Computed values

- Hg1 Li2 Tl1 in No. 123: r²SCAN+rVV10 volume of the conventional unit cell 74.84 Å³, number of formula units Z 1
- Na2PbSe2O8 in R-3m: DFT-PBEsol volume of the conventional unit cell (hexagonal axes, 39 atoms) 534.4 Å³
- Os2 Ru1 Ti3 in No. 164: TPSS unit cell volume (Z = 1) 87.19 Å³
- Ni3 Si2 Ti1 in No. 187: DFT-PBEsol volume of the unit cell 71.51 Å³, number of formula units Z 1
- monoclinic europium(II) iodide: CHGNet 0.3.0 (machine-learned potential) volume of the conventional unit cell (Z = 4) 509.0 Å³
- Ga3NPAs in Imm2: DFT-r2SCAN volume of the unit cell 211.9 Å³, number of atoms in the cell 12
- As1 Te5 in No. 65: r²SCAN+rVV10 cell volume V (Z = 2) 361.6 Å³
- HfNbCS in P3m1: MACE-MPA-0 (machine-learned potential) cell volume 229.2 Å³, number of atoms in the cell 16
- Co3 Pt1 in No. 221: AM05 volume of the unit cell 46.60 Å³, number of atoms in the cell 4
- BaTiO3 in P63/mmc: DFT-PBE unit-cell volume (10 atoms) 150.9 Å³
- Ta2FeNiGe2 in I-42d: DFT-r2SCAN unit cell volume 367.7 Å³, number of formula units Z 4
- Ba1 Ir1 O6 Pt1 in No. 149: DFT-PBEsol (remark: doubtful) volume of the conventional unit cell 135.2 Å³, number of atoms in the cell 9, volume per atom 15.03 Å³
- Ni2 O6 Pd1 Pt1 in No. 146: r²SCAN+U cell volume V (hexagonal axes, Z = 3) 313.5 Å³, volume per atom 10.45 Å³
- MgPdAuZn5 in C2/m: DFT-r2SCAN conventional cell volume 495.0 Å³, number of formula units Z 4, volume per atom 15.47 Å³
- Al2 Ga1 N3 in No. 8: PET-OMat-S (machine-learned potential) volume of the unit cell (24 atoms) 263.9 Å³
- hcp zinc in No. 194: MACE-MPA-0 (machine-learned potential) cell volume (2 atoms) 30.37 Å³
- niobium pentoxide (Nb$_2$O$_5$) in No. 12: vdW-DF-cx (remark: doubtful: it relaxed to a cell whose proportions differ from the given one's by over 8%) cell volume 236.6 Å³, number of formula units Z 2
- Ba2Mg in I4/mmm: vdW-DF2 cell volume V (6 atoms) 305.7 Å³
- Br4 Cr1 Rb2 in No. 139: HISS unit-cell volume 490.4 Å³, number of atoms in the cell 14, volume per atom 35.03 Å³
- Pd3 Tl1 in No. 25: DFT-r2SCAN volume of the unit cell (Z = 4) 265.9 Å³
- Cd1 Hg2 Se3 in No. 44: RPBE unit cell volume 371.7 Å³, number of atoms in the cell 12, volume per atom 30.98 Å³
- Ca1 Ge1 Pd1 in No. 62: DFT-r2SCAN unit cell volume 238.0 Å³, number of atoms in the cell 12
- Ag1 Fe2 Li1 O6 in No. 155: DFT-PBEsol unit cell volume (hexagonal axes, 30 atoms) 280.1 Å³
- Cd1 Hg3 Mg1 Se5 in No. 44: MACE-MPA-0 (machine-learned potential) unit cell volume 602.6 Å³, number of formula units Z 2
- Cu1 Ge1 Zr2 in No. 123: HSEsol unit cell volume (Z = 1) 69.59 Å³
- ordered Mg$_{0.75}$Zn$_{0.25}$O in No. 65: r²SCAN+rVV10 cell volume V 148.9 Å³, number of atoms in the cell 16
- Na1 Sb1 Te2 in No. 99: DFT-r2SCAN cell volume 129.1 Å³, number of formula units Z 1
- C7H4Br2O in P21/m: r²SCAN+rVV10 cell volume (Z = 2) 349.3 Å³
- AgZnIn in P3m1: DFT-r2SCAN conventional cell volume (3 atoms) 57.09 Å³
- Ir1 Pt1 in No. 221: MS-B86bl volume of the unit cell 29.52 Å³, number of atoms in the cell 2, volume per atom 14.76 Å³
- wurtzite cadmium oxide: DFT-PBE volume of the unit cell 68.39 Å³, number of formula units Z 2
- ordered Na$_{0.5}$Li$_{0.5}$Ta$_{0.5}$Nb$_{0.5}$O$_3$ in No. 146: DFT-PBEsol unit cell volume (hexagonal axes, 30 atoms) 339.4 Å³, volume per atom 11.31 Å³